Calculated properties

At the r²SCAN+rVV10 level, glassy In2O3–ZnO–SnO2 (43.9 mol% In2O3, 43.2 mol% ZnO, 12.9 mol% SnO2) (remark: a learned potential made the glass) shows a mass density (ρ) of 6.59 g/cm^3.
According to r2SCAN meta-GGA, SrB5O7F3 (space group Cmc2_1, no. 36) has a F_vib including zero-point energy at 50 K of 115 meV per atom, a F_vib including zero-point energy at 100 K of 113 meV per atom, a F_vib including zero-point energy at 200 K of 107 meV per atom, a F_vib including zero-point energy at 298 K of 96 meV per atom, a F_vib including zero-point energy at 600 K of 34 meV per atom and a F_vib including zero-point energy at 1000 K of -96 meV per atom.
At the SevenNet-0+D3(BJ) (machine-learned potential) level, Sn3HfS3Se5 (space group P3m1, no. 156) (uniaxially strained by +1.5% along [11-20], zero transverse strain) shows a strain-induced change in total energy of 1.564 meV per atom and a σ_uniaxial (tensile > 0) of 1.371 GPa.
At the r2SCAN meta-GGA level, stannite-type SnZnCu2S4 (+0.75% axial strain in the [110] direction) shows a computed E_gap of 0.34 eV.